First-principles data

DFT (r2SCAN) run on Cs2ThCl6 (space group P-3m1) finished: crystal density = 3.82 g/cm³, energy relative to competing phases = -98 meV/atom, cohesion energy = 4.17 eV atom⁻¹
DFT (PBE) run on PbFCl-type LaOI (space group P4/nmm) finished: crystal density = 5.21 g/cm³, energy relative to competing phases = -206 meV/atom, cohesion energy = 5.68 eV atom⁻¹
r²SCAN+U run on FeSr3BaO5 (space group Cmcm) finished: crystal density = 5.15 g/cm³, energy relative to competing phases = 70 meV/atom
r²SCAN+U+rVV10 run on Fe3(HPO4)2(OH)5·H2O (space group P1) finished: crystal density = 2.98 g/cm³
DFT (r2SCAN) run on yttrium oxytungstate (Y2WO6) (space group P-421m) finished: crystal density = 6.52 g/cm³, cohesion energy = 6.98 eV atom⁻¹ [measured: Y2WO6 (P21/m): density 6630 kg/m³]
r²SCAN+rVV10 run on RuPo2 (space group Pbcn) finished: crystal density = 11.19 g/cm³, energy relative to competing phases = 20 meV/atom, cohesion energy = 3.90 eV atom⁻¹
r²SCAN+rVV10 run on Ag5KSe (space group P-3) finished: crystal density = 6.89 g/cm³, energy relative to competing phases = 186 meV/atom, cohesion energy = 2.94 eV atom⁻¹, density of states at the Fermi energy = 0.17 per eV per atom
DFT (PBE) run on BeLiH3 (space group Pnma) finished: crystal density = 1.01 g/cm³, energy relative to competing phases = 107 meV/atom, cohesion energy = 2.55 eV atom⁻¹
DFT (r2SCAN) run on HgK3CsS2 (space group P3m1) finished: crystal density = 3.02 g/cm³, energy relative to competing phases = 75 meV/atom, cohesion energy = 2.39 eV atom⁻¹
DFT (r2SCAN) run on BeKB3N4 (space group P1) finished: crystal density = 1.86 g/cm³, energy relative to competing phases = -4 meV/atom, cohesion energy = 5.95 eV atom⁻¹
DFT (PBE) run on Mo2SbS2 (space group P21/m) finished: crystal density = 6.48 g/cm³, energy relative to competing phases = 2 meV/atom, cohesion energy = 4.83 eV atom⁻¹, density of states at the Fermi energy = 0.37 per eV per atom
DFT (r2SCAN) run on Mn3NaTe4 (space group R-3m) finished: crystal density = 5.60 g/cm³, cohesion energy = 3.12 eV atom⁻¹, density of states at the Fermi energy = 0.361 per eV per atom
r²SCAN+U run on FeAg9O10 (space group C2/m) finished: crystal density = 7.56 g/cm³, energy relative to competing phases = 46 meV/atom, density of states at the Fermi energy = 0.13 per eV per atom
DFT (r2SCAN) run on ordered Zr0.5Ti0.5N (space group R-3m) finished: crystal density = 6.42 g/cm³, energy relative to competing phases = 51 meV/atom, density of states at the Fermi energy = 0.40 per eV per atom
DFT (PBE) run on A15 V3Pt (space group Pm-3n) finished: crystal density = 10.38 g/cm³, cohesion energy = 5.86 eV atom⁻¹, density of states at the Fermi energy = 1.67 per eV per atom
DFT (r2SCAN) run on Fe2Mn2SiP (space group P-6) finished: crystal density = 6.65 g/cm³, energy relative to competing phases = -3 meV/atom, cohesion energy = 4.43 eV atom⁻¹, density of states at the Fermi energy = 0.31 per eV per atom
r²SCAN+rVV10 run on Bi2SnAgCs4 (space group Pma2) finished: crystal density = 5.52 g/cm³, energy relative to competing phases = 46 meV/atom, cohesion energy = 2.28 eV atom⁻¹, density of states at the Fermi energy = 0.05 per eV per atom
DFT (r2SCAN) run on LaNaTe2 (space group P-421m) finished: crystal density = 4.81 g/cm³, cohesion energy = 3.96 eV atom⁻¹
r²SCAN+U run on FeCs2BO4 (space group F-43m) finished: crystal density = 5.47 g/cm³, energy relative to competing phases = 146 meV/atom
DFT (r2SCAN) run on TiS2 (space group P-3m1) finished: crystal density = 3.07 g/cm³, energy relative to competing phases = -33 meV/atom, cohesion energy = 5.03 eV atom⁻¹ [measured: density 3.22 g/cm³ (approximate), cohesive energy 326.2 kcal/mol, or 4.715 eV per atom (CdI2 type)]
DFT (PBEsol) run on SnHfTe4 (space group I-4) finished: crystal density = 6.203 g/cm³, average nearest-neighbor distance = 2.735 Å, cell length a = 6.099 Å, c-axis lattice parameter = 11.62 Å, average distance from the Te site to its 2 nearest neighbors = 2.759 Å
r²SCAN+rVV10 run on CsSiPTe (space group C2) finished: crystal density = 4.09 g/cm³, energy relative to competing phases = 108 meV/atom, cohesion energy = 3.47 eV atom⁻¹
r²SCAN+rVV10 run on Li4CuCl5 (space group R3m) finished: crystal density = 2.26 g/cm³, energy relative to competing phases = 32 meV/atom, cohesion energy = 3.51 eV atom⁻¹
r²SCAN+D4 run on ScZr2Cl3 (space group C2/m) finished: crystal density = 4.03 g/cm³, energy relative to competing phases = 32 meV/atom, density of states at the Fermi energy = 0.09 per eV per atom
r²SCAN+rVV10 run on GaBaSi (space group P-6m2) finished: crystal density = 4.93 g/cm³, cohesion energy = 3.93 eV atom⁻¹, density of states at the Fermi energy = 0.40 per eV per atom
DFT (PBE) run on VBaCs2Br6 (space group P21/c) finished: crystal density = 4.03 g/cm³, energy relative to competing phases = 61 meV/atom, cohesion energy = 3.33 eV atom⁻¹
r²SCAN+U run on FeCuOF3 (space group C2/m) finished: crystal density = 4.76 g/cm³, energy relative to competing phases = 71 meV/atom
DFT (PBE) run on WDyB3 (space group P21/m) finished: crystal density = 10.93 g/cm³, energy relative to competing phases = -39 meV/atom, density of states at the Fermi energy = 0.24 per eV per atom
DFT (r2SCAN) run on NaHSe (space group Ama2) finished: crystal density = 2.27 g/cm³, energy relative to competing phases = 6 meV/atom, cohesion energy = 2.68 eV atom⁻¹
DFT (r2SCAN) run on Sc2OsPt (space group Fm-3m) finished: crystal density = 11.70 g/cm³, energy relative to competing phases = 44 meV/atom, cohesion energy = 6.38 eV atom⁻¹, density of states at the Fermi energy = 0.21 per eV per atom
r²SCAN+rVV10 run on ScKS2 (space group P63/mmc) finished: crystal density = 2.71 g/cm³, cohesion energy = 4.88 eV atom⁻¹
optB86b-vdW run on InBiS3 (space group R3m) finished: crystal density = 5.32 g/cm³